Computed values

When migration of the gallium interstitial in La2NiGa10 (#139) (path: the easiest that leads in all three directions) is calculated with r2SCAN on a learned potential's paths, the energy barrier for 3D migration is 2.26 eV.
When Y migration by the vacancy mechanism in YCrTeO6 (P-31c) (charge: 3, path: the easiest that leads in all three directions) is calculated with r2SCAN+U on a learned potential's paths, the energy barrier for 3D migration is 4.08 eV.